First-principles data

Calculations on Na2Ta2SeS3 (P3m1, no. 156) with r²SCAN yield an average Bader charge of Na of 0.84 e, an average Bader charge of Ta of 1.58 e, an average Bader charge of Se of -1.11 e and an average Bader charge of S of -1.24 e.
Calculations on LaTaO3(TeO3) (P-1, no. 2) with r²SCAN yield an average Bader charge of La of 2.26 e, an average Bader charge of Ta of 2.96 e, an average Bader charge of Te of 2.40 e and an average Bader charge of O of -1.27 e.
With r²SCAN, we obtain for RbLa9Ir4O24 (I4/m, no. 87) an average Bader charge of Rb of 0.86 e, an average Bader charge of La of 2.17 e, an average Bader charge of Ir of 1.96 e and an average Bader charge of O of -1.18 e.
With r²SCAN+U+rVV10, we obtain for CrO(PO4) (P-1) an average Bader charge of Cr of 2.21 e, an average Bader charge of P of 3.90 e and an average Bader charge of O of -1.22 e.
Calculations on Y6SnSi2Te3 (C2/m, no. 12) with r²SCAN+rVV10 yield an average Bader charge of Y of 1.72 e, an average Bader charge of Sn of -1.88 e, an average Bader charge of Si of -2.11 e and an average Bader charge of Te of -1.39 e.
Calculations on EuNi9Si2 (I41/amd, no. 141) with r²SCAN yield an average Bader charge of Eu of 1.42 e, an average Bader charge of Ni of -0.25 e and an average Bader charge of Si of 0.44 e.
Calculations on CuAlSeS (I212121, no. 24) with r²SCAN yield an average Bader charge of Cu of 0.48 e, an average Bader charge of Al of 2.28 e, an average Bader charge of Se of -1.33 e and an average Bader charge of S of -1.43 e.
With r²SCAN, we obtain for V9Se8 (P1, no. 1) an average Bader charge of V of 0.95 e and an average Bader charge of Se of -1.07 e.
Calculations on LaPt2In2 (P21/m, no. 11) with r²SCAN yield an average Bader charge of La of 1.57 e, an average Bader charge of Pt of -1.22 e and an average Bader charge of In of 0.44 e.
Calculations on cotunnite strontium fluoride with r²SCAN yield an average Bader charge of Sr of 1.71 e and an average Bader charge of F of -0.86 e.
With r²SCAN, we obtain for V2CrPtN (P4/mmm) an average Bader charge of V of 1.29 e, an average Bader charge of Cr of 1.03 e, an average Bader charge of Pt of -1.83 e and an average Bader charge of N of -1.78 e.
With r²SCAN, we obtain for ZrZnGe2 (P4/nmm, no. 129) an average Bader charge of Zr of 1.49 e, an average Bader charge of Zn of 0.05 e and an average Bader charge of Ge of -0.77 e.
Calculations on Y3Ni2Al6 (Im-3m, no. 229) with r²SCAN yield an average Bader charge of Y of 1.41 e, an average Bader charge of Ni of -2.49 e and an average Bader charge of Al of 0.18 e.
Calculations on PtRhO4 (P2/m, no. 10) with r²SCAN yield an average Bader charge of Pt of 1.77 e, an average Bader charge of Rh of 1.67 e and an average Bader charge of O of -0.86 e.
With r²SCAN, we obtain for Ca2AgZn2 (C2/c, no. 15) an average Bader charge of Ca of 1.33 e, an average Bader charge of Ag of -1.16 e and an average Bader charge of Zn of -0.75 e.
Calculations on Cu2NiF8 (P21/c) with r²SCAN+U yield an average Bader charge of Cu of 1.60 e, an average Bader charge of Ni of 1.59 e and an average Bader charge of F of -0.60 e.
Calculations on half-Heusler HfIrBi (F-43m) with r²SCAN yield an average Bader charge of Hf of 1.73 e, an average Bader charge of Ir of -1.76 e and an average Bader charge of Bi of 0.03 e.
Calculations on LaNbB4 (P6/mmm) with r²SCAN yield an average Bader charge of La of 1.06 e, an average Bader charge of Nb of 1.53 e and an average Bader charge of B of -0.65 e.
With r²SCAN, we obtain for Ni2SnSb (P-6m2, no. 187) an average Bader charge of Ni of -0.32 e, an average Bader charge of Sn of 0.49 e and an average Bader charge of Sb of 0.15 e.
With r²SCAN, we obtain for Sr4IrAu (P4/mmm, no. 123) an average Bader charge of Sr of 1.18 e, an average Bader charge of Ir of -2.66 e and an average Bader charge of Au of -2.07 e.
With r²SCAN, we obtain for Sc2Ir3Si5 (Ibam) an average Bader charge of Sc of 1.66 e, an average Bader charge of Ir of -2.46 e and an average Bader charge of Si of 0.81 e.
With r²SCAN+rVV10, we obtain for boron oxyfluoride (Cm, no. 8) an average Bader charge of B of 2.46 e, an average Bader charge of O of -1.61 e and an average Bader charge of F of -0.85 e.
With r²SCAN+rVV10, we obtain for Li2AgI3 (Cc) an average Bader charge of Li of 0.89 e, an average Bader charge of Ag of 0.34 e and an average Bader charge of I of -0.71 e.
Calculations on OsOCl2 (Immm, no. 71) with r²SCAN+rVV10 yield an average Bader charge of Os of 1.73 e, an average Bader charge of O of -0.93 e and an average Bader charge of Cl of -0.40 e.